fcc palladium (Pd) (+1.2% uniaxial strain along [110]) was studied in PBEsol+DMFT, where its linear specific heat coefficient γ equals 6.740 mJ/(mol K²). Measurements on unstrained Pd (Fm-3m) find a Sommerfeld coefficient of 9.42 mJ/(mol K²) (low-temperature calorimetry).
dicobalt carbide (Co2C) (Pnnm) was studied in PBEsol+DMFT, where its linear specific heat coefficient γ equals 9.255 mJ/(mol K²).
Within PBEsol+DMFT, IrCoRhAl4 (Amm2) is found to have a linear specific heat coefficient γ of 7.672 mJ/(mol K²).
TaV2Si6 (C222) (-1.5% biaxial strain in the (001) plane) was studied in PBEsol+DMFT, where its linear specific heat coefficient γ equals 14.607 mJ/(mol K²).
MoTaN (P4/nmm) (at 3 GPa) was studied in PBEsol+DMFT, where its linear specific heat coefficient γ equals 1.776 mJ/(mol K²).
iron monoboride (FeB) (Cmcm) (+1.2% biaxial strain in the (001) plane) was studied in PBEsol+DMFT, where its linear specific heat coefficient γ equals 28.58 mJ/(mol K²). Measurements on unstrained FeB (Pnma) find a Sommerfeld coefficient of 10.33 mJ/(mol K²).
SnVS2Se2 (P-3m1) (-2% biaxial strain in the (0001) plane) was studied in PBEsol+DMFT, where its linear specific heat coefficient γ equals 21.162 mJ/(mol K²).
NiCoPtIr3 (Pm) (1 + 1 superlattice) was studied in PBEsol+DMFT, where its linear specific heat coefficient γ equals 67.14 mJ/(mol K²).